DFT results

PuNa₃Sb₂Te₆ (C2/m) was studied in r2SCAN+rVV10, where its V/N equals 31.6 Å³ per atom.